DFT results

formula & symmetry & system & functional & remark & result & measured \\
\hline
monoclinic UB₂O₆ (uranyl metaborate) & No. 5 & - & r2SCAN+rVV10 & - & bulk modulus 55 GPa & - \\
tetragonal intermetallic FeRhPtCu & No. 99 & - & r2SCAN & - & shear modulus 62 GPa; Young's modulus 171 GPa & - \\
hexagonal intermetallic AuTl & No. 194 & - & r2SCAN & - & density 13.76 g/cm³; cohesive energy 2.74 eV/atom; states at Fermi level 0.47 per eV per atom & - \\
orthorhombic intermetallic TmMgAg₂Zn₂ & No. 20 & - & r2SCAN & 4f moments left out & net magnetic moment 0.00 μB per atom & - \\
wurtzite boron monophosphide & - & -1.2% isotropic strain within the (112̄0) plane & SevenNet-0 (machine-learned potential) & - & energy relative to the unstrained cell 2.906 meV/atom; mean in-plane stress, positive in tension -3.276 GPa & - \\
monoclinic AgSeS₈ & No. 5 & - & PBE & - & calculated band gap 1.30 eV & - \\
hexagonal Ba₂O₃H₃I & No. 189 & - & r2SCAN+rVV10 & - & largest coupling of a longitudinal thickness vibration 0.5 %; largest longitudinal piezoelectric stress coefficient 0.15 C/m²; largest transverse coefficient e31,f of a clamped film 0.27 C/m²; largest harvesting figure e31,f²/ε 0.8 GPa; hydrostatic piezoelectric coefficient 0.0 pC/N & - \\
L12 Ag₃Au & No. 221 & - & PBEsol & - & mean distance to the nearest neighbour 2.868 Å; lattice constant a 4.056 Å; mean distance from the Ag site to its 12 nearest neighbours 2.868 Å & - \\
hexagonal LuCl₃ (lutetium trichloride) & No. 194 & - & HSE06 & - & calculated band gap 4.80 eV & - \\
vacancy-ordered double perovskite rubidium chloroplatinate & No. 225 & - & HSE06@PBE & - & calculated smallest direct gap 3.213 eV & - \\
wurtzite gallium mononitride & No. 186 & -2% [0001] uniaxial strain & GW (G₀W₀@PBE) & - & calculated smallest direct gap 3.170 eV & unstrained GaN (wurtzite, P63mc): band gap 3.44 eV (300 K) \\
orthorhombic cesium copper iodide (Cs₃Cu₂I₅) & No. 62 & - & r2SCAN+rVV10 & - & density 4.65 g/cm³; energy above competing phases -5 meV/atom; cohesive energy 2.93 eV/atom & - \\
LiNbO3-type ZnPbO₃ & - & - & r2SCAN & - & density 8.72 g/cm³; energy above competing phases 11 meV/atom; cohesive energy 3.78 eV/atom & - \\
orthorhombic potassium sodium palladium telluride (KNaPdTe₂) & No. 59 & - & HSE06 & - & calculated band gap 0.61 eV & - \\
fluorite-type cobalt disilicide & No. 225 & - & PBEsol & - & density of states within about 0.4 eV of the Fermi level 0.326 states/eV per atom; shear modulus (Hill average) 81.82 GPa; Young's modulus (Hill average) 215.4 GPa; elastic constant C11 274.3 GPa; elastic constant C12 156.7 GPa; elastic constant C44 102.1 GPa & Young's modulus 160 GPa, C11 225 GPa (single crystal, 298 K, ultrasonic), C12 138 GPa (single crystal, 298 K, ultrasonic), C44 84 GPa (single crystal, 298 K, ultrasonic) \\
trigonal Y₄GeTe₄ & No. 164 & - & r2SCAN+rVV10 & - & net magnetic moment 0.00 μB per atom & - \\
LiSnBO3 & P-1 & - & r2SCAN & - & net magnetic moment 0.00 μB per atom & - \\
tetragonal SiS2 & I-42d & - & the Bethe-Salpeter equation (on r2SCAN's bands) & - & binding energy of the lowest singlet exciton by the Bethe-Salpeter equation 0.224 eV & - \\
GaAs with 10^19.25 magnesium dopant atoms per cubic centimetre, synthesized at 1000 °C with the anion share set to 0.65 & - & - & VASP (PBEsol) & - & log10 of the holes per cm³ 19.25; acceptor level 0.0202 eV; log10 of the solubility per cm³ 20.01; supersaturation -0.366 eV & - \\
matlockite-type BaFCl & - & - & HSE06@PBE & - & calculated smallest direct gap 6.822 eV & - \\
β-Zn₂BaAs₂ & - & - & r2SCAN & - & bulk modulus 55 GPa & - \\
orthorhombic K₂PH₂ & No. 44 & - & r2SCAN with spin-orbit coupling & - & spin splitting at the valence edge in r2SCAN 0.000 meV; Rashba coefficient of the valence edge in r2SCAN 0.01 eV Å; spin splitting at the conduction edge in r2SCAN 0.000 meV; Rashba coefficient of the conduction edge in r2SCAN 0.01 eV Å; valley splitting of the valence edge in r2SCAN 0.000 meV & - \\
orthorhombic CrCl₂ (chromium dichloride) & No. 71 & - & r2SCAN+U+rVV10 & - & density 2.80 g/cm³; energy above competing phases 61 meV/atom & CrCl2 (Pnnm): density 2.9 g/cm³ (298 K) \\
monoclinic barium iron oxide (Ba₂FeO₃) & No. 15 & - & r2SCAN & - & net magnetic moment 0.00 μB per atom & - \\